Computed values

| formula | symmetry | functional | remark | result |
|---|---|---|---|---|
| Ca₂YN₂ | P3̄m1, No. 164 | DFT (r2SCAN) | - | total spin moment per formula unit 0.00 μB |
| SrNiN | Pnma, No. 62 | DFT (r2SCAN) | the magnetic order is undecided | magnetic moment per formula unit 0.3 μB |
| MgCd₂O₃ | P3̄m1, No. 164 | HSEsol | - | magnetic moment per formula unit 0.00 μB |
| Hf₄OsIrPd₂Sn₂AsTe | R3m, No. 160 | DFT (r2SCAN) | - | net magnetic moment 0.00 μB per formula unit |
| FeCo₉Pt₂ | P3m1, No. 156 | AM05 | another spin order may be lower | net magnetic moment 18.03 μB per formula unit |
| ZrTe₂ | P6₃mc, No. 186 | r2SCAN+rVV10 | - | net magnetisation per formula unit 0.00 μ_B |
| Li₇TaO₆ | R3, No. 146 | DFT (r2SCAN) | - | total spin moment 0.00 μB per formula unit |
| Li₂NiSn₃O₈ | R3̄m, No. 166 | r2SCAN+U | - | total magnetic moment per formula unit 0.00 μB |